Calculated properties

Mo7Nb [Im-3m] by r²SCAN → cell volume per atom 15.9 Å³ per atom